Task: estimate the PET-OMat-S (machine-learned potential) result for V$_{2}$Fe$_{3}$Al (P4/mmm).
Answer: unit cell volume (6 atoms) 70.62 Å³

Q: What does PBEsol give for Cu₄HfTe₆Zr (No. 8)?
A: The unit cell volume is 573.1 Å³ and the number of formula units Z is 2.

Task: estimate the r²SCAN result for ScVB4 (P6/mmm).
Answer: unit cell volume 52.61 Å³ and number of formula units Z 1

Q: What does r²SCAN-L give for AuCaSb (F$\bar{4}$3m)?
A: The unit cell volume (12 atoms) is 313.3 Å³.

Task: estimate the LDA result for orthorhombic PtSi (Pnma).
Answer: unit cell volume (8 atoms) 118.1 Å³

Q: What does r²SCAN0 give for Pb$_{5}$S$_{2}$I$_{6}$ (C2/m)?
A: The unit cell volume (Z = 2) is 966.7 Å³.

Task: estimate the PBEsol result for SrMgZn$_{2}$Ga$_{2}$ (C2/m).
Answer: unit cell volume (12 atoms) 243.8 Å³ and volume per atom 20.31 Å³

Task: estimate the HSE06+D3(BJ) result for C$_{9}$H$_{7}$N$_{3}$ (P$\bar{1}$).
Answer: unit cell volume 398.8 Å³ and number of formula units Z 2

Task: estimate the revPBE0 result for BaSr$_{2}$V$_{2}$O$_{8}$ (R3m).
Answer: unit cell volume (hexagonal axes) 591.5 Å³ and number of formula units Z 3

Q: What does r²SCAN+U give for CdNiO$_{2}$ (R$\bar{3}$m)?
A: The unit cell volume (hexagonal axes) is 132.1 Å³ and the number of atoms in the cell is 12.

Task: estimate the r²SCAN result for BaVTeO6 (P-31c).
Answer: unit cell volume (18 atoms) 268.2 Å³ and volume per atom 14.90 Å³

Q: What does r²SCAN+rVV10 give for Li2HgSnSe4 (Pmn21)?
A: The unit cell volume (Z = 2) is 414.4 Å³.

Task: estimate the SCAN result for GaBP$_{2}$ (P3m1).
Answer: unit cell volume (Z = 1) 63.62 Å³

Q: What does r²SCAN give for CuScOSe (P4/nmm)?
A: The unit cell volume is 117.9 Å³ and the number of formula units Z is 2.

Q: What does HISS give for Hf$_{2}$Zr$_{4}$Ga$_{3}$O$_{3}$ (P1)?
A: The unit cell volume is 186.8 Å³ and the number of formula units Z is 1.

Q: What does mBEEF give for K$_{2}$GaAlO$_{4}$ (I$\bar{4}$)?
A: The unit cell volume is 240.3 Å³ and the number of atoms in the cell is 16.

Q: What does r²SCAN give for PtAg$_{2}$ (P$\bar{3}$m1)?
A: The unit cell volume is 48.96 Å³ and the number of atoms in the cell is 3.

Task: estimate the MACE-MPA-0 (machine-learned potential) result for FeCo2Ni (Pmm2).
Answer: unit cell volume 44.79 Å³ and number of atoms in the cell 4

Task: estimate the r²SCAN+D4 result for ZrGeTe$_{4}$ (Cmc2$_{1}$).
Answer: unit cell volume (Z = 4) 729.1 Å³

Task: estimate the r²SCAN result for La$_{2}$Co$_{2}$Ga (Immm).
Answer: unit cell volume (Z = 2) 211.8 Å³ and volume per atom 21.18 Å³

Q: What does r²SCAN+rVV10 give for SnHfO$_{3}$ (R3m)?
A: The unit cell volume (hexagonal axes, Z = 3) is 213.1 Å³.

Q: What does SevenNet-l3i5 (machine-learned potential) give for CsTaO$_{3}$ (Cmmm)?
A: The unit cell volume is 303.2 Å³ and the number of formula units Z is 4.

Task: estimate the HSE06 result for CaB2O4 (P21).
Answer: unit cell volume 250.9 Å³ and number of formula units Z 4

Task: estimate the PBEsol result for Ti$_{2}$Pt$_{3}$ (Cmcm).
Answer: unit cell volume (20 atoms) 305.0 Å³

Q: What does r²SCAN+rVV10 give for SrSn$_{6}$Bi$_{2}$ (C2/m)?
A: The unit cell volume (18 atoms) is 547.2 Å³.

Task: estimate the optB88-vdW result for Cd5SSe4 (R3m).
Answer: unit cell volume (hexagonal axes) 863.9 Å³ and number of formula units Z 3

Q: What does r²SCAN give for BaCe$_{2}$YbO$_{6}$ (R3)?
A: The unit cell volume (hexagonal axes) is 487.5 Å³ and the number of atoms in the cell is 30.

Q: What does PBE give for CsKF$_{2}$ (P4/mmm)?
A: The unit cell volume is 98.79 Å³ and the number of formula units Z is 1.

Task: estimate the PET-OMAD-S (machine-learned potential) result for ordered HgTe$_{0.5}$S$_{0.5}$ (P$\bar{4}$m2).
Answer: unit cell volume 119.2 Å³ and number of atoms in the cell 4

Task: estimate the MACE-MPA-0 (machine-learned potential) result for beta-quartz GeO$_{2}$.
Answer: unit cell volume 150.9 Å³ and number of formula units Z 3

Q: What does rigid-ion Morse (force field) give for Ba$_{2}$SrTi$_{3}$O$_{9}$ (Cm) (remark: doubtful)?
A: The unit cell volume (Z = 2) is 377.3 Å³.

Task: estimate the PET-OMat-S+D3(BJ) (machine-learned potential) result for ordered GaTe$_{0.25}$Se$_{0.75}$ (Cm).
Answer: unit cell volume (32 atoms) 829.0 Å³ and volume per atom 25.91 Å³